Simulation summary

* cubic ordered Ga₀.₂₅Al₀.₇₅As in #215, aluminum self-interstitial, under the most favorable growth conditions for the defect: r²SCAN with HSE06 band edges (remark: further charges may be stable) E_f(q = +3, EF = E_VBM) 0.67 eV, E_f(q = +2, EF = E_VBM) 1.45 eV
* orthorhombic ordered Cd₀.₂Zn₀.₈Te₀.₈S₀.₂ in #44, indium substitutional on cadmium, under the most favorable growth conditions for the defect: r²SCAN+rVV10 with HSE06 band edges E_f(q = +1, EF = E_VBM) -0.58 eV, E_f(q = -1, EF = E_VBM) 2.59 eV
* cubic lead diselenide (PbSe₂) in #205, phosphorus substitutional on selenium, under the most favorable growth conditions for the defect: r²SCAN+rVV10 with HSE06 band edges (remark: further charges may be stable) E_f(q = -3, EF = E_VBM) 1.59 eV
* monoclinic Mg₂Te₂O₇ in #8, tellurium vacancy, Wyckoff position 2a at (0.72, 0, 0.37), chemical potentials set by the host's decomposition phases: r²SCAN with HSE06 band edges E_f(q = +2, EF = E_VBM) 4.07 eV, E_f(q = +1, EF = E_VBM) 3.71 eV, E_f(q = 0, EF = E_VBM) 6.38 eV, E_f(q = -1, EF = E_VBM) 7.62 eV, E_f(q = -2, EF = E_VBM) 10.25 eV
* Lu2Ti4O11 in C2/c, interstitial Ti, in the growth that favours it most: r²SCAN with HSE06 band edges (remark: further charges may be stable) E_f(q = +4, EF = E_VBM) -13.09 eV, E_f(q = +3, EF = E_VBM) -9.72 eV, E_f(q = +2, EF = E_VBM) -6.11 eV, E_f(q = +1, EF = E_VBM) -1.81 eV, E_f(q = 0, EF = E_VBM) 2.20 eV, E_f(q = -1, EF = E_VBM) 6.34 eV
* BaTi4O9 in Pmmn, Ti vacancy, site 4e at 0.25 0.54 0.69, in the growth that favours it most: r²SCAN with HSE06 band edges E_f(q = +2, EF = E_VBM) 2.69 eV, E_f(q = +1, EF = E_VBM) 3.20 eV, E_f(q = 0, EF = E_VBM) 4.43 eV, E_f(q = -1, EF = E_VBM) 6.27 eV, E_f(q = -3, EF = E_VBM) 10.87 eV, E_f(q = -4, EF = E_VBM) 12.48 eV
* hexagonal actinium chloride (AcCl₃) in #176, oxygen substitutional on chlorine, under the most favorable growth conditions for the defect: r²SCAN+rVV10 with HSE06 band edges E_f(q = +2, EF = E_VBM) 0.32 eV, E_f(q = +1, EF = E_VBM) 0.51 eV, E_f(q = 0, EF = E_VBM) 1.94 eV, E_f(q = -1, EF = E_VBM) 3.64 eV
* CaBi6V4O20 in P-1, O vacancy, site 2i at 0.06 0.81 0.42, in the growth that favours it most: r²SCAN with HSE06 band edges (remark: further charges may be stable) E_f(q = +2, EF = E_VBM) -4.12 eV, E_f(q = 0, EF = E_VBM) 2.30 eV
* α-lead(II) oxide, lithium interstitial defect, under the most favorable growth conditions for the defect: r²SCAN+rVV10 with HSE06 band edges E_f(q = +1, EF = E_VBM) 0.10 eV, E_f(q = 0, EF = E_VBM) 1.98 eV
* monoclinic GaPoBr in #14, magnesium substitutional on gallium, under the most favorable growth conditions for the defect: r²SCAN+rVV10 with HSE06 band edges (remark: further charges may be stable) E_f(q = 0, EF = E_VBM) 1.74 eV, E_f(q = -1, EF = E_VBM) 2.63 eV
* cubic zinc telluride (ZnTe) in #216, copper substitutional on zinc, under the most favorable growth conditions for the defect: r²SCAN+rVV10 with HSE06 band edges E_f(q = 0, EF = E_VBM) 0.60 eV, E_f(q = -1, EF = E_VBM) 0.91 eV
* Bi3Ga5O12 in Ia-3d, Pb on Bi's site, in the growth that favours it most: r²SCAN with HSE06 band edges E_f(q = -1, EF = E_VBM) 2.12 eV
* triclinic ordered GeSe₀.₈₇₅S₀.₁₂₅ in #2, antisite selenium on the germanium sublattice, 2i site, fractional coordinates 0.35, 0.46, 0.12, growth regime where this defect forms most readily: r²SCAN+rVV10 with HSE06 band edges (remark: further charges may be stable) E_f(q = +2, EF = E_VBM) 1.97 eV, E_f(q = +1, EF = E_VBM) 1.97 eV, E_f(q = 0, EF = E_VBM) 1.91 eV, E_f(q = -2, EF = E_VBM) 3.37 eV
* MoTe2 in P-6m2, I on Te's site, site 2h at 1/3 2/3 0.08, in the growth that favours it most: r²SCAN+rVV10 with HSE06 band edges E_f(q = +1, EF = E_VBM) 0.91 eV, E_f(q = 0, EF = E_VBM) 1.95 eV, E_f(q = -1, EF = E_VBM) 3.19 eV
* YZnPO in R-3m, Zr on Y's site, in the growth that favours it most: r²SCAN with HSE06 band edges E_f(q = +1, EF = E_VBM) -0.07 eV, E_f(q = -1, EF = E_VBM) 3.23 eV, E_f(q = -2, EF = E_VBM) 5.33 eV, E_f(q = -3, EF = E_VBM) 7.86 eV
* monoclinic bismuth telluride (Bi₂Te₃) in #12, oxygen substitutional on tellurium, 4i site, fractional coordinates 0.36, 0, 0.5, growth regime where this defect forms most readily: r²SCAN+rVV10 with HSE06 band edges E_f(q = +2, EF = E_VBM) 0.76 eV, E_f(q = 0, EF = E_VBM) 0.94 eV, E_f(q = -2, EF = E_VBM) 2.43 eV